Computed values

HSE03 predicts that a neutral Ag-on-Zn antisite (site 3 of 3) in Ca2AgZn4Ge3 (P-4m2) (30-atom cell) has a density of electronic states g(E) within roughly 0.4 eV on either side of the Fermi level of 0.242 states/eV per atom.

r2SCAN+rVV10 predicts that CsTlSiTe₃ (C2/m) has an EFG V_zz (Cs) of 5.01 ×10²¹ V/m², an EFG asymmetry parameter η at the Cs site of 0.32, a magnitude of the Cs quadrupole coupling constant of 0.415 MHz, a highest Cs NQR frequency of 0.088 MHz, an EFG V_zz (Tl) of 14.6 ×10²¹ V/m² and an EFG asymmetry parameter η at the Tl site of 0.69.

DFT-r2SCAN gives Na2Sc5AlSn2O2 (I4/mmm) a heat of formation of -1.38 eV/atom.

DFT-r2SCAN predicts that RhPtSb₂ (P3̄m1) has a Rh–Sb nearest-neighbor distance of 2.70 Å and a Pt–Sb nearest-neighbor distance of 2.76 Å.

r2SCAN+rVV10 gives RbZnI₃ (Cmc2₁) a m_e* along a of 0.24 m_e, a conduction-band effective mass along b of 0.38 m_e and a c-axis electron effective mass of 1.5 m_e.

DFT-r2SCAN gives LaNdCu₂O₂Te₂ (P4mm) a Te 5p orbital occupancy per atom of 4.8 and a normalized first moment of the occupied Te 5p projected density of states about the VBM of -3.37 eV.

DFT-r2SCAN predicts that CaAgSn₂ (Cmcm) has an EFG V_zz (Ca) of 0.80 ×10²¹ V/m², an EFG asymmetry parameter η at the Ca site of 0.24, a magnitude of the Ca quadrupole coupling constant of 0.786 MHz, a highest Ca NQR frequency of 0.167 MHz, an EFG V_zz (Ag) of 1.13 ×10²¹ V/m² and an EFG asymmetry parameter η at the Ag site of 0.17.

r2SCAN with HSE06 band edges predicts that an Y-on-Sc antisite defect (YSc) in YScO₃ (Ibca) (site 8c at 0.46 0 0.25, in the growth that favours it most) (remark: further charges may be stable) has a formation energy (charge 0, Fermi level at VBM) of -0.07 eV and a formation energy (charge -1, Fermi level at VBM) of 5.11 eV.

DFT-r2SCAN gives a-W₆₀Si₄₀ (at.%) (remark: a learned potential made the glass) a mass density (ρ) of 13.6 g cm⁻³.

PET-OMAD-S (machine-learned potential) predicts that Ca₄SbS₂Cl (I4/mmm) has a Voigt–Reuss–Hill shear modulus of 28.35 GPa, a Hill Young's modulus E_H of 68.80 GPa, an elastic modulus C11 of 102.0 GPa, an elastic modulus C12 of 11.74 GPa, an elastic modulus C13 of 11.19 GPa and an elastic modulus C33 of 88.73 GPa.

rev-vdW-DF2 gives a 2D slab of YHBrI (R3m) (1 layer) (remark: doubtful) a surface ionisation energy of 6.42 eV.

DFT-r2SCAN predicts that Rh₅Ir₆Zn (Immm) has an intraband plasma frequency of 4.28 eV, a root-mean-square Fermi velocity of 3.00 ×10⁵ m/s, a product of electrical resistivity ρ and carrier mean free path λ of 8.99 ×10⁻¹⁶ Ω m², a smallest intraband plasma frequency of 3.56 eV, a highest plasma frequency ω_p in any direction of 4.68 eV and a best-axis ρλ of 7.64 ×10⁻¹⁶ Ω m².